First-principles data

compound	space group	case	theory	remark	result
Bi2 Br1 S4 Sc1	C2/m	neutral S on the Br site, 48 atoms/cell	OFR2	-	net spin moment of the cell 1 μB
Ca2CoPt3Si4	P-4m2	neutral Si vacancy (site 1 of 3), 30-atom cell	DFT (r2SCAN)	doubtful	net spin moment of the cell 2.614 μB
F6 In1 Na1 Rb2	Fm-3m	neutral F self-interstitial, 30 atoms/cell	r²SCAN+D3(BJ)-ATM	-	net spin moment of the cell 1 μB; largest spin moment on one atom 0.478 μB
Ca1 Mo1 O4	I41/amd	neutral Ca vacancy defect, 48 atoms/cell	DFT-PBEsol	-	net spin moment of the cell 2 μB; largest spin moment on one atom 0.174 μB
MgB7	C2/m	O substituting for B (site 1 of 5), 1 in 56	DFT (LDA)	doubtful	net spin moment of the cell 0.001 μB; largest spin moment on one atom 0.000 μB
Ga1 H1 K1	C2/m	Ba-for-K substitution, 1 out of 24	hybrid DFT (HSE06)	-	net spin moment of the cell 1 μB; largest spin moment on one atom 0.028 μB
Ca1 O8 Sr1 U2	P2/m	neutral U vacancy defect (site 1 of 2), 24 atoms/cell	PBEsol+U	-	net spin moment of the cell 2 μB; largest spin moment on one atom 0.816 μB
O6 Si2 Zr1	C2/c	In-for-Si substitution, 1 out of 8	DFT-PBEsol	-	net spin moment of the cell 1 μB; largest spin moment on one atom 0.191 μB
chalcopyrite MgSiP2	I-42d	Nb-for-Mg substitution, 1 out of 10	vdW-DF-cx	-	net spin moment of the cell 1.069 μB; largest spin moment on one atom 0.682 μB
orthorhombic perovskite SrHfO3	Pnma	K-for-Sr substitution, 1 out of 8	r²SCAN+rVV10	-	net spin moment of the cell 1 μB; largest spin moment on one atom 0.077 μB
Ge1 O8 S2	C2/m	N-for-O substitution (site 2 of 3), 1 out of 24	r²SCAN+D3(BJ)-ATM	-	net spin moment of the cell 1 μB; largest spin moment on one atom 0.522 μB
MgAgAs-type TiPtGe	-	Mo-for-Pt substitution, 1 out of 8	BLYP	doubtful: the moment doesn't fit the electron count, so bands are partly filled on this k-mesh	net spin moment of the cell 3.178 μB; largest spin moment on one atom 0.630 μB